Simulation summary

triclinic V₃MgY₄O₁₂ (P-1, #2)
functional: r²SCAN+U
mean vibrational wavenumber of the Y sublattice: 178 cm-1
mean vibrational wavenumber of the Mg sublattice: 353 cm-1
mean vibrational wavenumber of the V sublattice: 315 cm-1
mean vibrational wavenumber of the O sublattice: 427 cm-1

phase A (Mg₇Si₂O₁₄H₆)
functional: r2SCAN
mean vibrational wavenumber of the Mg sublattice: 330 cm-1
mean vibrational wavenumber of the H sublattice: 1711 cm-1
mean vibrational wavenumber of the Si sublattice: 586 cm-1
mean vibrational wavenumber of the O sublattice: 472 cm-1

monoclinic Sn₃Cs₂Sb₂S₁₀ (P2₁/c, #14)
functional: r²SCAN+rVV10
mean vibrational wavenumber of the Cs sublattice: 56 cm-1
mean vibrational wavenumber of the Sn sublattice: 136 cm-1
mean vibrational wavenumber of the Sb sublattice: 118 cm-1
mean vibrational wavenumber of the S sublattice: 225 cm-1

cubic K₃AsSe₃ (P2₁3, #198)
functional: r²SCAN+rVV10
mean vibrational wavenumber of the K sublattice: 111 cm-1
mean vibrational wavenumber of the As sublattice: 164 cm-1
mean vibrational wavenumber of the Se sublattice: 112 cm-1

CrBr2 (C2/m)
functional: r²SCAN+U+rVV10
mean vibrational wavenumber of the Cr sublattice: 172 cm-1
mean vibrational wavenumber of the Br sublattice: 114 cm-1

tetragonal SnGe₃ (P-4m2, #115)
functional: r2SCAN
average phonon frequency: 168 cm-1
Θ_D from the first moment of the phonon DOS: 322 K
largest gap in the phonon spectrum: 0 cm-1
ZPE: 31.2 meV atom⁻¹
mass-specific isochoric heat capacity at 298 K: 0.278 J/(g K)

monoclinic Cd₂SO₆H₂ (C2/c, #15)
functional: r2SCAN
mean vibrational wavenumber of the Cd sublattice: 121 cm-1
mean vibrational wavenumber of the H sublattice: 1685 cm-1
mean vibrational wavenumber of the S sublattice: 671 cm-1
mean vibrational wavenumber of the O sublattice: 468 cm-1

SrGaAlTe4 (P4/nbm)
functional: r²SCAN+rVV10
mean vibrational wavenumber of the Sr sublattice: 88 cm-1
mean vibrational wavenumber of the Ga sublattice: 163 cm-1
mean vibrational wavenumber of the Al sublattice: 276 cm-1
mean vibrational wavenumber of the Te sublattice: 99 cm-1

rhombohedral tin disulfide (R-3m, #166)
functional: r²SCAN+rVV10
mean vibrational wavenumber of the Sn sublattice: 138 cm-1
mean vibrational wavenumber of the S sublattice: 250 cm-1

trigonal BaGeV₂O₈ (P-3, #147)
functional: r2SCAN
mean vibrational wavenumber of the Ba sublattice: 81 cm-1
mean vibrational wavenumber of the Ge sublattice: 271 cm-1
mean vibrational wavenumber of the V sublattice: 430 cm-1
mean vibrational wavenumber of the O sublattice: 448 cm-1

monoclinic Bi₂Te₂S (P2₁/m, #11)
functional: r²SCAN+rVV10
mean vibrational wavenumber of the Bi sublattice: 65 cm-1
mean vibrational wavenumber of the Te sublattice: 86 cm-1
mean vibrational wavenumber of the S sublattice: 200 cm-1

hexagonal MnK₆Se₄ (P6₃mc, #186)
functional: r²SCAN+rVV10
mean vibrational wavenumber of the K sublattice: 113 cm-1
mean vibrational wavenumber of the Mn sublattice: 161 cm-1
mean vibrational wavenumber of the Se sublattice: 108 cm-1

hexagonal SnPrLi (P6₃mc, #186)
functional: r2SCAN
average phonon frequency: 169 cm-1
Θ_D from the first moment of the phonon DOS: 324 K
largest gap in the phonon spectrum: 155 cm-1
ZPE: 31.4 meV atom⁻¹
mass-specific isochoric heat capacity at 298 K: 0.260 J/(g K)

orthorhombic Nb₄SiTe₄ (Pbam, #55)
functional: r²SCAN+rVV10
mean vibrational wavenumber of the Nb sublattice: 198 cm-1
mean vibrational wavenumber of the Si sublattice: 400 cm-1
mean vibrational wavenumber of the Te sublattice: 111 cm-1

monoclinic VSr₂O₄ (P2₁/c, #14)
functional: r²SCAN+U
mean vibrational wavenumber of the Sr sublattice: 134 cm-1
mean vibrational wavenumber of the V sublattice: 342 cm-1
mean vibrational wavenumber of the O sublattice: 373 cm-1

hexagonal V₃AsTe₃ (P6₃/m, #176)
functional: r2SCAN
mean vibrational wavenumber of the V sublattice: 213 cm-1
mean vibrational wavenumber of the As sublattice: 174 cm-1
mean vibrational wavenumber of the Te sublattice: 117 cm-1

B27 iron monoboride
functional: r2SCAN
mean vibrational wavenumber of the Fe sublattice: 246 cm-1
mean vibrational wavenumber of the B sublattice: 583 cm-1

tetragonal Pt₄Ti₃Sb₄ (I-42m, #121)
functional: r2SCAN
mean vibrational wavenumber of the Ti sublattice: 242 cm-1
mean vibrational wavenumber of the Pt sublattice: 120 cm-1
mean vibrational wavenumber of the Sb sublattice: 150 cm-1

cubic Cr₄FeCuSe₈ (F-43m, #216)
functional: r2SCAN
mean vibrational wavenumber of the Cu sublattice: 130 cm-1
mean vibrational wavenumber of the Fe sublattice: 195 cm-1
mean vibrational wavenumber of the Cr sublattice: 218 cm-1
mean vibrational wavenumber of the Se sublattice: 158 cm-1

rhombohedral indium(III) selenide (R-3c, #167)
functional: r²SCAN+rVV10
mean vibrational wavenumber of the In sublattice: 107 cm-1
mean vibrational wavenumber of the Se sublattice: 141 cm-1

orthorhombic TaCu₃Te₂Se₂ (Cmm2, #35)
functional: r²SCAN+rVV10
mean vibrational wavenumber of the Cu sublattice: 137 cm-1
mean vibrational wavenumber of the Ta sublattice: 154 cm-1
mean vibrational wavenumber of the Te sublattice: 125 cm-1
mean vibrational wavenumber of the Se sublattice: 165 cm-1

A-site-ordered perovskite calcium copper titanate
functional: r2SCAN
mean vibrational wavenumber of the Ca sublattice: 188 cm-1
mean vibrational wavenumber of the Cu sublattice: 207 cm-1
mean vibrational wavenumber of the Ti sublattice: 280 cm-1
mean vibrational wavenumber of the O sublattice: 432 cm-1

beta-V₃S
functional: r2SCAN
mean vibrational wavenumber of the V sublattice: 239 cm-1
mean vibrational wavenumber of the S sublattice: 330 cm-1

RbIO3 (R3m)
functional: r2SCAN
mean vibrational wavenumber of the Rb sublattice: 70 cm-1
mean vibrational wavenumber of the I sublattice: 196 cm-1
mean vibrational wavenumber of the O sublattice: 367 cm-1